At the r2SCAN+rVV10 with HSE06 band edges level, Ti on Nb's site in Ag3NbS4 (P-43m) (in the growth that favours it most) (remark: further charges may be stable) shows a ΔE<sub>f</sub>(q = 0) with the Fermi energy at the VBM of 0.97 eV and a ΔE<sub>f</sub>(q = -1) with the Fermi energy at the VBM of 1.34 eV.
According to r2SCAN, Sc<sub>2</sub>CO (#166) has a principal EFG component V<sub>zz</sub> at the Sc site of 1.02 ×10²¹ V/m², a scandium electric field gradient (EFG) asymmetry parameter of 0.00, an unsigned quadrupole coupling constant (QCC) of Sc of 5.40 MHz, a Sc NQR frequency ν<sub>NQR</sub> (highest line) of 1.16 MHz, a principal EFG component V<sub>zz</sub> at the C site of 0.25 ×10²¹ V/m² and a carbon electric field gradient (EFG) asymmetry parameter of 0.00.
At the r2SCAN+U shifted to the HSE06 gap level, Ni<sub>2</sub>MnSnO<sub>6</sub> (#146) shows a computed energy difference ΔE (absorption onset minus band gap) of 0.22 eV, a direct-transition absorption onset at α = 10 × 10⁴ cm⁻¹ of 2.76 eV, an optical absorption coefficient for vertical transitions at a wavelength of 589 nm of 0.00 per μm and a theoretical maximum power conversion efficiency of a 0.5 μm thick solar cell from direct absorption of 9.5 %.
At the MS-B86bl level, stannite Cu2ZnGeS4 (I-42m) shows a V/N of 18.8 A^3/atom.